Q: What does r²SCAN+SOC give for As₂O₇Rb₄ (C2)?
A: The valence-band spin splitting is 0.00 meV and the conduction-band spin splitting Δ_c is 0.00 meV.

Task: estimate the r²SCAN+SOC result for BaPdTe (I4₁md).
Answer: valence-band spin splitting 5 meV, conduction-band spin splitting Δ_c 0.00 meV and conduction-band spin-splitting coefficient α 0.19 eV Å

Task: estimate the r²SCAN+SOC result for B₄Cd₃O₁₂Pb₃ (P6₃/m).
Answer: valence-band spin splitting 0.00 meV, valence-band linear Rashba/Dresselhaus spin-splitting coefficient 0.00 eV Å, conduction-band spin splitting Δ_c 0.00 meV and conduction-band spin-splitting coefficient α 0.00 eV Å

Task: estimate the r²SCAN+SOC result for Br₄K₂O₂U (C2/m).
Answer: valence-band spin splitting 0.00 meV, valence-band linear Rashba/Dresselhaus spin-splitting coefficient 0.00 eV Å, conduction-band spin splitting Δ_c 0.00 meV and conduction-band spin-splitting coefficient α 0.00 eV Å

Task: estimate the r²SCAN+SOC result for RaPdO2 (Cmcm).
Answer: valence-band spin splitting 0.00 meV, valence-band linear Rashba/Dresselhaus spin-splitting coefficient 0.00 eV Å, conduction-band spin splitting Δ_c 0.00 meV and conduction-band spin-splitting coefficient α 0.00 eV Å

Task: estimate the r²SCAN+SOC result for C₁₁H₁₃N₂O₂PS (P-1).
Answer: valence-band spin splitting 0.00 meV, valence-band linear Rashba/Dresselhaus spin-splitting coefficient 0.00 eV Å, conduction-band spin splitting Δ_c 0.00 meV and conduction-band spin-splitting coefficient α 0.00 eV Å

Q: What does r²SCAN+SOC give for Cl₆NaRb₂Rh (P-3m1)?
A: The valence-band spin splitting is 0.00 meV, the valence-band linear Rashba/Dresselhaus spin-splitting coefficient is 0.00 eV Å, the conduction-band spin splitting Δ_c is 0.00 meV and the conduction-band spin-splitting coefficient α is 0.00 eV Å.

Task: estimate the r²SCAN+SOC result for Ba3CaPa2O9 (P-3m1).
Answer: valence-band spin splitting 0.00 meV, valence-band linear Rashba/Dresselhaus spin-splitting coefficient 0.00 eV Å, conduction-band spin splitting Δ_c 0.00 meV and conduction-band spin-splitting coefficient α 0.00 eV Å

Task: estimate the r²SCAN+SOC result for C7NClF4 (Pca21).
Answer: valence-band spin splitting 0.00 meV and conduction-band spin splitting Δ_c 0.00 meV

Task: estimate the r²SCAN+SOC result for GeHgO₆Te (P312).
Answer: valence-band spin splitting 10 meV and conduction-band spin splitting Δ_c 0.00 meV

Task: estimate the r²SCAN+SOC result for C13H16O4S2 (P21).
Answer: valence-band spin splitting 1 meV and conduction-band spin splitting Δ_c 0.00 meV

Q: What does r²SCAN+SOC give for RbAuSe2S (C2/c)?
A: The valence-band spin splitting is 0.00 meV, the valence-band linear Rashba/Dresselhaus spin-splitting coefficient is 0.00 eV Å, the conduction-band spin splitting Δ_c is 0.00 meV and the conduction-band spin-splitting coefficient α is 0.00 eV Å.

Task: estimate the r²SCAN+SOC result for Cl₆HgSr (P-1).
Answer: valence-band spin splitting 0.00 meV, valence-band linear Rashba/Dresselhaus spin-splitting coefficient 0.00 eV Å, conduction-band spin splitting Δ_c 0.00 meV and conduction-band spin-splitting coefficient α 0.00 eV Å

Task: estimate the r²SCAN+SOC result for Al₂BaSe₄ (I422).
Answer: valence-band spin splitting 4 meV, valence-band linear Rashba/Dresselhaus spin-splitting coefficient 0.11 eV Å and conduction-band spin splitting Δ_c 0.00 meV

Task: estimate the r²SCAN+SOC result for AgF₈K₄Rb₃ (C2/m).
Answer: valence-band spin splitting 0.00 meV, valence-band linear Rashba/Dresselhaus spin-splitting coefficient 0.00 eV Å, conduction-band spin splitting Δ_c 0.00 meV and conduction-band spin-splitting coefficient α 0.00 eV Å

Task: estimate the r²SCAN+SOC result for AsHgNa (Fddd).
Answer: valence-band spin splitting 0.00 meV, valence-band linear Rashba/Dresselhaus spin-splitting coefficient 0.00 eV Å, conduction-band spin splitting Δ_c 0.00 meV and conduction-band spin-splitting coefficient α 0.00 eV Å